Crystal  Symmetry  Functional  Remark  Result
niobium phosphide  P6₃/mmc  PET-MAD-S 1.6 (machine-learned potential)  doubtful: it relaxed to a cell whose proportions differ from the given one's by over 8%  cell volume (Z = 2) 64.58 Å³; volume per atom 16.14 Å³
CsErZnTe₃  Cmcm  revTPSS  -  cell volume 861.8 Å³; number of formula units Z 4